compound  space group  method  remark  result
Ni5Zn4  I4/mmm  r²SCAN  -  total spin moment 0.60 μB/formula unit
W2Sr3O9  C2/c, No. 15  r²SCAN  -  total magnetic moment per formula unit 0.00 μB
TiIn  P-6m2  PBE  another spin order may be lower  total magnetic moment per formula unit 0.52 μB
ZnRb2Sb2Te5  C2/m, No. 12  HSEsol  -  magnetic moment 0.00 μB per formula unit
SrMgVO4  I4mm  PBE  another spin order may be lower  total spin moment 0.85 μB/formula unit
Zr2GeO2  P-3m1, No. 164  r²SCAN  -  net magnetic moment 0.00 μB/formula unit
Cu2TiTe3  C2/m  PBE  -  magnetic moment 0.00 μB/formula unit
PdNiCo4Fe6  I4/mmm, No. 139  LDA (VWN)  another spin order may be lower  magnetic moment 23.92 μB per formula unit
Hg2Y7Te2  Imm2, No. 44  r²SCAN+rVV10  the magnetic order is undecided  total magnetic moment 0.00 μB per formula unit
HoAlB4  Cmmm  r²SCAN  4f moments left out  net moment per formula unit 0.00 μB
VFe3Si2  P-3m1  r²SCAN  -  total magnetic moment 0.00 μB per formula unit
Ni(BrO3)2  Pa-3  r²SCAN+U  the magnetic order is undecided  magnetic moment per formula unit 2.00 μB
Zn3MgBa2As4  P4_2/mcm, No. 132  r²SCAN+rVV10  -  total magnetic moment 0.00 μB/formula unit
Tl6Si2O7  P-3, No. 147  r²SCAN  -  total magnetic moment per formula unit 0.00 μB
MnNiS2  P3m1, No. 156  r²SCAN  -  net moment 3.02 μB per formula unit
cerium(III) nitride (CeN)  Fm-3m, No. 225  revPBE  -  total magnetic moment 0.4 μB per formula unit